According to GGA-PBEsol, MnNi4Ge in C2/m (remark: other calculations of this phase find no net moment) has a magnetic moment per formula unit of 3.46 μB.
According to r2SCAN meta-GGA, Ta3O in C2/m has a magnetic moment per formula unit of 0.00 μB.
According to r2SCAN+U, YMoF6 in R-3 has a magnetic moment per formula unit of 0.00 μB.
According to r2SCAN+rVV10, MnPdTe4 in C2/m has a magnetic moment per formula unit of 0.00 μB.
According to GGA-PBE, Ti3PtB4 in Pmmm has a magnetic moment per formula unit of 0.00 μB.
According to r2SCAN meta-GGA, GeN in P-1 has a magnetic moment per formula unit of 0.00 μB.
According to r2SCAN+D4, LiP (lithium monophosphide) in P3_221 has a magnetic moment per formula unit of 0.00 μB.
According to HSE06 hybrid DFT, Fe9Al2Ga in P-3m1 (remark: another spin order may be lower) has a magnetic moment per formula unit of 25.21 μB.